compound & symmetry & theory & result \\
\hline
Pd₆Au₂B & Fm-3m & DFT-r2SCAN & nearest neighbours (Pd–B) 2.06 Å; nearest neighbours (Pd–Au) 2.86 Å \\
ZrPtIn₅ & P4/mmm & DFT-r2SCAN & nearest neighbours (Pt–In) 2.77 Å; nearest neighbours (In–In) 3.04 Å; nearest neighbours (Zr–In) 3.12 Å \\
Ru2ZrSi & Cmcm & DFT-r2SCAN & nearest neighbours (Ru–Si) 2.43 Å; nearest neighbours (Zr–Si) 2.80 Å \\
Mg₅Au₃ & I4/mcm & DFT-r2SCAN & nearest neighbours (Au–Au) 2.67 Å; nearest neighbours (Mg–Mg) 2.67 Å; nearest neighbours (Mg–Au) 2.76 Å \\